{"compound": "C14 Laves phase Cd2Yb", "method": "r2SCAN meta-GGA", "PDOS(EF) of ytterbium 5d orbitals per eV per atom of Yb": 0.65, "PDOS(EF) of ytterbium 4f orbitals per eV per atom of Yb": 0.92, "PDOS(EF) of cadmium 4d orbitals per eV per atom of Cd": 0.007}
{"compound": "BaMg2IrIn", "space_group": "P4/mmm", "method": "r2SCAN meta-GGA", "total DOS at the Fermi energy calculated with SOC [per eV per atom]": 0.45}
{"compound": "kesterite-type ZnAg2GeSe4", "method": "r2SCAN meta-GGA", "incompressibility [GPa]": 56}
{"compound": "GaFeSbO6", "space_group": "No. 15", "method": "r2SCAN+U", "net spin moment [μB per atom]": 0.1}